Simulation summary

According to AM05, rhombohedral NiAl₄ (R-3m) has a density of states within about 0.2 eV of the Fermi level of 0.417 states/eV per atom.
According to r2SCAN+D3(BJ)-ATM, rhombohedral TiAlO₃ (R-3) (+1% biaxial strain parallel to (0001)) has a density of states within about 0.2 eV of the Fermi level of 0.399 states/eV per atom, a spin polarisation near the Fermi level of 100 %, a largest spin moment on one atom of 0.734 μB, an energy relative to the unstrained cell of 2.714 meV/atom and a mean in-plane stress, positive in tension of 4.471 GPa.
At the r2SCAN+SOC level, the (100) surface plane of tetragonal BaAg₄Sb₂ (P4₂/mnm) (8.5 Å thin film) shows a density of states within about 0.2 eV of the Fermi level of 0.228 states/eV per atom.
According to LDA, trigonal In₂Bi₂S₅ (P-3m1) (lattice fixed to that of In₂Bi₂Se₅) has a density of states within about 0.2 eV of the Fermi level of 0.277 states/eV per atom.
According to SOGGA, Ti4ZnInN2 (P-6m2) has a density of states within about 0.2 eV of the Fermi level of 0.467 states/eV per atom.
According to LDA, cubic UBi (Fm-3m) has a density of states within about 0.2 eV of the Fermi level of 4.411 states/eV per atom, a mean Fermi velocity of 0.751 10⁵ m/s, a spin polarisation near the Fermi level of 89.17 %, a shear modulus (Hill average) of 25.40 GPa, a Young's modulus (Hill average) of 68.64 GPa and an elastic constant C11 of 216.6 GPa.
According to vdW-DF3-opt2, tetragonal ScPd₂Cu (I4/mmm) has a density of states within about 0.2 eV of the Fermi level of 0.316 states/eV per atom and a mean Fermi velocity of 6.476 10⁵ m/s.
At the vdW-DF2 level, rhombohedral Si₃C (R3m) shows a density of states within about 0.2 eV of the Fermi level of 0.067 states/eV per atom.
According to HSEsol, trigonal Rh₂In₂Sn (P-3m1) (+1.5% biaxial strain parallel to (0001)) has a density of states within about 0.2 eV of the Fermi level of 0.343 states/eV per atom, an energy relative to the unstrained cell of 7.025 meV/atom and a mean in-plane stress, positive in tension of 3.924 GPa.
At the WC level, cubic InAs (Fm-3m) (lattice fixed to that of InSb) shows a density of states within about 0.2 eV of the Fermi level of 0.777 states/eV per atom and a mean Fermi velocity of 7.297 10⁵ m/s.
According to HSE06, tetragonal V₃Zn (P4/mmm) has a density of states within about 0.2 eV of the Fermi level of 0.616 states/eV per atom and a mean Fermi velocity of 3.695 10⁵ m/s.
At the PBEsol+D3(BJ) level, Pb3Ge2Si (P3m1) shows a density of states within about 0.2 eV of the Fermi level of 0.129 states/eV per atom.
According to WC, Ni2In3Bi (Fmm2) has a density of states within about 0.2 eV of the Fermi level of 0.493 states/eV per atom.
At the rVV10 level, tetragonal Cr₂IrAu₅ (I4/mmm) shows a density of states within about 0.2 eV of the Fermi level of 0.661 states/eV per atom, a spin polarisation near the Fermi level of 70.92 % and a largest spin moment on one atom of 3.541 μB.
According to PBEsol, rhombohedral ZnGeSb₂ (R3m) has a density of states within about 0.2 eV of the Fermi level of 0.214 states/eV per atom and a mean Fermi velocity of 5.214 10⁵ m/s.
At the r2SCAN+rVV10 level, the (100) surface plane of monoclinic MnNi₄Ge (C2/m) (15.0 Å thin film) shows a density of states within about 0.2 eV of the Fermi level of 0.715 states/eV per atom, a spin polarisation near the Fermi level of -34.26 % and a largest spin moment on one atom of 3.597 μB.